First-principles data

crystal; space group; theory; compression modulus [GPa]
Mg2NiGa; P63/mmc; DFT-r2SCAN; 76
monoclinic Cu₃Ga₂VO₆ (copper gallium vanadium oxide); C2/m; r2SCAN+U; 169
SiPF; P3m1; r2SCAN+rVV10; 32
rhombohedral intermetallic Zr₂Co₃Ir; R-3m; DFT-r2SCAN; 175
orthorhombic TaRhB₃ (tantalum rhodium boride); Cmcm; DFT-r2SCAN; 316
rhombohedral HoBO₃; R-3c; DFT-r2SCAN; 157
orthorhombic BaMo₂F₈ (barium molybdenum fluoride); Immm; r2SCAN+U; 59
Zr2CoNi6; C2/m; DFT-r2SCAN; 189
tetragonal intermetallic ScZr₂Rh₃; P4/mmm; DFT-r2SCAN; 160
tetragonal ordered Cd₀.₅Zn₀.₅Te; P-4m2; r2SCAN+rVV10; 47
ordered inverse spinel Mn₂TiO₄; -; r2SCAN+U; 156
Ti₃AlN₂ MAX phase; -; DFT-PBEsol; 189